Computed values

Q: What does PBEsol+DMFT give for AlPd₈ in I4/mmm?
A: The coefficient of the T-linear term in the electronic heat capacity is 23.715 mJ/(mol K²).

Q: What does PBEsol+DMFT give for W₃Ta₄Ti₄ in C2/m?
A: The coefficient of the T-linear term in the electronic heat capacity is 27.67 mJ/(mol K²).

Task: estimate the PBEsol+DMFT result for NbSi2C3 in P63mc.
Answer: coefficient of the T-linear term in the electronic heat capacity 7.068 mJ/(mol K²)

Q: What does PBEsol+DMFT give for CoAlSi in Pnma?
A: The coefficient of the T-linear term in the electronic heat capacity is 4.848 mJ/(mol K²).

Task: estimate the PBEsol+DMFT result for Al₂CuTi in P4/mmm.
Answer: coefficient of the T-linear term in the electronic heat capacity 4.780 mJ/(mol K²)

Q: What does PBEsol+DMFT give for Ta2MoSi2 in P4/mbm?
A: The coefficient of the T-linear term in the electronic heat capacity is 7.535 mJ/(mol K²).

Task: estimate the PBEsol+DMFT result for VZrN in P3m1.
Answer: coefficient of the T-linear term in the electronic heat capacity 4.182 mJ/(mol K²)

Task: estimate the PBEsol+DMFT result for Cu₄CaBaO₆ in P2₁/m (remark: doubtful: the run may have ended in a false, metastable or unconverged electronic or spin state).
Answer: coefficient of the T-linear term in the electronic heat capacity 7.92 mJ/(mol K²)

Task: estimate the PBEsol+DMFT result for Ni2Si3 in P63/mmc.
Answer: coefficient of the T-linear term in the electronic heat capacity 3.270 mJ/(mol K²)

Q: What does PBEsol+DMFT give for TiHf₃C₂S₂ in P6̄m2?
A: The coefficient of the T-linear term in the electronic heat capacity is 3.672 mJ/(mol K²).

Q: What does PBEsol+DMFT give for AlVIr₂ in Fm3̄m (constrained to the Mn₂VAl lattice)?
A: The coefficient of the T-linear term in the electronic heat capacity is 29.892 mJ/(mol K²).

Task: estimate the PBEsol+DMFT result for a (001) surface slab of AlNi₄ (thickness of about 7 Å, with substitution of the outermost Al by In).
Answer: coefficient of the T-linear term in the electronic heat capacity 37.455 mJ/(mol K²)

Task: estimate the PBEsol+DMFT result for Cu₃AlTi in R3m (ordered, space group R3m, 57% unlike pairs).
Answer: coefficient of the T-linear term in the electronic heat capacity 11.060 mJ/(mol K²)

Q: What does PBEsol+DMFT give for ZnRhIrTi in F4̄3m?
A: The coefficient of the T-linear term in the electronic heat capacity is 0.960 mJ/(mol K²).

Q: What does PBEsol+DMFT give for ZrNbCSn in P3̄m1?
A: The coefficient of the T-linear term in the electronic heat capacity is 3.352 mJ/(mol K²).

Q: What does PBEsol+DMFT give for Pd₃Co in R3̄m (pressure: 15 GPa)?
A: The coefficient of the T-linear term in the electronic heat capacity is 81.84 mJ/(mol K²).

Q: What does PBEsol+DMFT give for Hf2VS2Se4 in Cm?
A: The coefficient of the T-linear term in the electronic heat capacity is 40.257 mJ/(mol K²).

Task: estimate the PBEsol+DMFT result for the (11-20) surface of PtNi3Al6 in P3m1 (4.1 Å film).
Answer: coefficient of the T-linear term in the electronic heat capacity 18.88 mJ/(mol K²)

Q: What does PBEsol+DMFT give for ZnTiMg in P4/nmm?
A: The coefficient of the T-linear term in the electronic heat capacity is 5.481 mJ/(mol K²).

Q: What does PBEsol+DMFT give for PtNi in Amm2 ([001] axis strained uniaxially by -0.5%)?
A: The coefficient of the T-linear term in the electronic heat capacity is 21.68 mJ/(mol K²).
Experiment gives unstrained Pt0.5Ni0.5 (alloy, disordered fcc, Fm-3m) a Sommerfeld coefficient of 12.81 mJ/(mol K²) (polycrystal, disordered, low-temperature specific heat).

Q: What does PBEsol+DMFT give for AgPd₅ in P4/mmm?
A: The coefficient of the T-linear term in the electronic heat capacity is 28.764 mJ/(mol K²).

Q: What does PBEsol+DMFT give for MoWGe2Si2 in C2/m (at 2.5 GPa)?
A: The coefficient of the T-linear term in the electronic heat capacity is 1.308 mJ/(mol K²).

Q: What does PBEsol+DMFT give for In₂Ru in P4/mmm?
A: The coefficient of the T-linear term in the electronic heat capacity is 3.432 mJ/(mol K²).

Task: estimate the PBEsol+DMFT result for CoTaSi in Pnma.
Answer: coefficient of the T-linear term in the electronic heat capacity 1.923 mJ/(mol K²)

Q: What does PBEsol+DMFT give for NbHfCSi in P3̄m1?
A: The coefficient of the T-linear term in the electronic heat capacity is 3.616 mJ/(mol K²).

Q: What does PBEsol+DMFT give for the TiWNb₂O₈ (100) surface in Cmmm (6.8 Å thick film)?
A: The coefficient of the T-linear term in the electronic heat capacity is 22.67 mJ/(mol K²).

Task: estimate the PBEsol+DMFT result for the (10-10) surface of Ni3In in P63/mmc (9.1 Å film).
Answer: coefficient of the T-linear term in the electronic heat capacity 34.228 mJ/(mol K²)

Task: estimate the PBEsol+DMFT result for IrMoGe in F4̄3m (constrained to the TiIrGe lattice).
Answer: coefficient of the T-linear term in the electronic heat capacity 7.806 mJ/(mol K²)

Task: estimate the PBEsol+DMFT result for Sn₄Au₂Ni in C2/m.
Answer: coefficient of the T-linear term in the electronic heat capacity 7.364 mJ/(mol K²)

Q: What does PBEsol+DMFT give for RhTaP in P6̄2m?
A: The coefficient of the T-linear term in the electronic heat capacity is 2.760 mJ/(mol K²).

Task: estimate the PBEsol+DMFT result for RuP in Pnma.
Answer: coefficient of the T-linear term in the electronic heat capacity 4.328 mJ/(mol K²)

Task: estimate the PBEsol+DMFT result for Ga₄Cu₂Fe in I4/mmm (constrained to the FeCu₂Al₄ lattice).
Answer: coefficient of the T-linear term in the electronic heat capacity 16.121 mJ/(mol K²)